{"compound": "Mn4Co2GaSi", "space_group": "P-4m2", "method": "MS-PBEl", "remark": "doubtful", "net magnetic moment [μB/atom]": 0.62}
{"compound": "Ti6PtTe2", "space_group": "P-62m", "system": "neutral Ti vacancy (11-fold site), 27-atom cell, from the pure elements", "method": "r2SCAN meta-GGA", "formation energy [eV]": 1.29}
{"compound": "Hf2AlC", "space_group": "R-3m", "method": "HSE06 hybrid DFT", "lowest optical phonon at the zone centre (negative if imaginary) [cm⁻¹]": 135.7}
{"compound": "Y6NiAl2", "space_group": "P-62m", "method": "r2SCAN meta-GGA", "net magnetic moment [μB/atom]": 0.34}
{"compound": "single-layer Sb2Te3/Co(0001) interface", "method": "r2SCAN+rVV10 with HSE06 band edges", "remark": "this method failed a lab check: a barrier's change between two contacts, against spectra", "electron barrier [eV]": -0.35, "hole barrier [eV]": 1.084}
{"compound": "TiGe3C4", "space_group": "R3m", "method": "AM05", "formation energy [eV/atom]": 0.34}
{"compound": "Ra3YbNb2O9", "space_group": "P-3m1", "method": "r2SCAN meta-GGA", "states at Fermi level with spin-orbit coupling [per eV per atom]": 0.45}
{"compound": "K4PdP2S8", "space_group": "P-1", "system": "electrons", "method": "r2SCAN with spin–orbit coupling", "highest power factor over relaxation time (300 K) [×10¹⁰ W/(m K² s)]": 6.7, "highest power factor over relaxation time (600 K) [×10¹⁰ W/(m K² s)]": 7.1, "highest power factor over relaxation time (900 K) [×10¹⁰ W/(m K² s)]": 6.0}
{"compound": "SrGa2Te2Se2", "space_group": "Cccm", "system": "(113) facet", "method": "r2SCAN meta-GGA", "surface energy [J/m2]": 0.33}
{"compound": "magnesium tin nitride (MgSnN2)", "space_group": "Pna2_1", "system": "temperature: 300, mass of: Sn, mass: 28.1", "method": "Boltzmann equation in PET-MAD, on a structure that the potential relaxed and DFT didn't, with Sn's mass set to 28.1", "share of the lattice thermal conductivity that is tunnelling between modes at 300 K by the Boltzmann equation in a learned potential, with one element's mass changed [%]": 0.73, "share of the heat-carrying phonons' scattering that is by four-phonon collisions at 300 K by the Boltzmann equation in a learned potential, with one element's mass changed [%]": 2.7, "free path beyond which half of the heat is carried at 300 K by the Boltzmann equation in a learned potential, with one element's mass changed [nm]": 190.0, "lattice thermal conductivity along a at 300 K by the Boltzmann equation in a learned potential, with one element's mass changed [W/(m K)]": 87.55, "lattice thermal conductivity along b at 300 K by the Boltzmann equation in a learned potential, with one element's mass changed [W/(m K)]": 76.18, "lattice thermal conductivity along c at 300 K by the Boltzmann equation in a learned potential, with one element's mass changed [W/(m K)]": 91.00}
{"compound": "Eu(NH3)2Cl2", "space_group": "C2/m", "method": "r2SCAN+rVV10", "electrons per atom (filled shells, Eu 5d)": 0.8, "band centre from the valence band top (filled shells, Eu 5d) [eV]": -5.70, "electrons per atom (filled shells, Eu 4f)": 7.0, "band centre from the valence band top (filled shells, Eu 4f) [eV]": -0.10, "electrons per atom (filled shells, N 2p)": 4.3, "band centre from the valence band top (filled shells, N 2p) [eV]": -8.25}
{"compound": "K2Mg3AcF12", "space_group": "R-3m", "method": "HSE06 hybrid DFT", "theoretical least direct gap [eV]": 0.11}
{"compound": "trigonal Te(10-10) deposited on hexagonal CaP(10-10)", "method": "r2SCAN+rVV10 with HSE06 band edges", "valence offset (film less substrate) [eV]": -0.01, "conduction offset (film less substrate) [eV]": -0.62}
{"compound": "Ga5AlP6", "space_group": "P3m1", "method": "r2SCAN meta-GGA", "formation energy [eV/atom]": -0.56}
{"compound": "Mn0.25Sc0.75S", "space_group": "Fm-3m", "system": "random mixed crystal", "method": "r2SCAN meta-GGA", "volume [Å³/atom]": 17.6}
{"compound": "BaLu2Se4", "space_group": "Pnma", "method": "r2SCAN+rVV10", "shear modulus [GPa]": 33.9, "Young's modulus [GPa]": 85.8, "Poisson ratio": 0.26, "density [g/cm³]": 6.94, "hydrostatic bulk modulus [GPa]": 60.3, "universal anisotropy index": 0.07, "experiment": "density 6.97 g/cm³ (CaFe2O4 type, X-ray)"}
{"compound": "BaSbO2Cl", "space_group": "Cmcm", "system": "T = 300 K", "method": "r2SCAN meta-GGA", "median speed (heat carriers along the worst direction) [km/s]": 1.7, "median lifetime (heat carriers along the worst direction) [ps]": 30}
{"compound": "RbScTe2", "space_group": "R-3m", "system": "ε_[1-100] = +0.5%, uniaxial", "method": "TASK", "theoretical smallest direct gap [eV]": 2.078}
{"compound": "CaCu5-type SrCu5", "space_group": "P6/mmm", "system": "(10-11) facet, terminated by SrCu2 over Cu", "method": "r2SCAN meta-GGA", "work function [eV]": 2.60}
{"compound": "NiBe2", "space_group": "P6_3/mmc", "method": "r2SCAN meta-GGA", "shear modulus [GPa]": 121, "Young's modulus [GPa]": 294}
{"compound": "Ge2ON2", "space_group": "Cmc21", "system": "Ge vacancy", "method": "HSE06 hybrid DFT", "transition level above valence band (-2/-4) [eV]": 4.26, "transition level below conduction band (-2/-4) [eV]": 0.17}
{"compound": "TlSbF6", "space_group": "R-3", "system": "(12-32) surface", "method": "r2SCAN+rVV10", "surface energy [J/m2]": 0.26}
{"compound": "Ag2GaAlS4", "space_group": "I-4", "system": "p-type conduction", "method": "HSE06 with spin–orbit coupling", "Seebeck coefficient at 900 K (doping 1e+18 per cm³) [μV/K]": 805, "Seebeck coefficient at 900 K (doping 1e+19 per cm³) [μV/K]": 606, "Seebeck coefficient at 900 K (doping 1e+20 per cm³) [μV/K]": 408, "Seebeck coefficient at 900 K (doping 1e+21 per cm³) [μV/K]": 211}
{"compound": "La3AgSnS7", "space_group": "P6_3", "system": "(11-20) facet, terminated by half a layer of Ag2Sn2S2 over 2 S", "method": "r2SCAN meta-GGA", "outer atoms move out from slab middle (Ag) [Å]": -0.13, "outer atoms move out from slab middle (S) [Å]": -0.22, "outer atoms move out from slab middle (Sn) [Å]": -0.82}
{"compound": "pseudowollastonite-type strontium metasilicate", "system": "Tm_Sr, 8f site, fractional coordinates 0.09, 0.24, 0.5", "method": "r2SCAN with HSE06 band edges", "remark": "further charges may be stable", "unpaired electrons outside 4f shells (charge +1)": 0.00, "unpaired electrons outside 4f shells (charge 0)": 1}
{"compound": "FeCuBi2O6", "space_group": "R3", "method": "HLE17", "remark": "not the ground state", "largest spin moment on one atom [μB]": 3.376}
{"compound": "CsRbMgSn", "space_group": "Amm2", "method": "r2SCAN meta-GGA", "mean Bader basin volume (Cs) [Å³]": 45.7, "mean Bader basin volume (Rb) [Å³]": 36.1, "mean Bader basin volume (Mg) [Å³]": 21.0, "mean Bader basin volume (Sn) [Å³]": 80.6}
{"compound": "beta-K2SO4-type rubidium tetrabromozincate", "method": "r2SCAN+rVV10 shifted to the HSE06 gap", "refractive index at long wavelengths": 1.72, "electronic permittivity": 2.96, "refractive index at 589 nm": 1.75, "birefringence at long wavelengths": 0.021, "birefringence at 589 nm": 0.022, "Abbe number": 35}
{"compound": "Bi3O4F", "space_group": "C2/c", "method": "HSE06 hybrid DFT", "theoretical band gap [eV]": 3.57}
{"compound": "InSeS", "space_group": "P2_1/c", "system": "T = 300 K", "method": "r2SCAN+rVV10", "lattice thermal conductivity [W/(m K)]": 2.1, "isotopically pure lattice thermal conductivity [W/(m K)]": 2.1, "lattice thermal conductivity in 100 nm grains [W/(m K)]": 1.5, "lattice thermal diffusivity [mm²/s]": 1.4, "isochoric heat capacity [MJ/(m³ K)]": 1.50, "heat capacity weighted anharmonic linewidth percent of frequency": 2.7}
{"compound": "Li3CuO2F2", "space_group": "Cmmm", "method": "r2SCAN+U+rVV10", "bulk modulus [GPa]": 92}
{"compound": "SC16 AsGa", "system": "Br-on-As substitution, substitution level 1/16", "method": "rev-vdW-DF2", "remark": "doubtful: it includes the strain energy of another functional's geometry", "substitution energy [eV]": 0.06}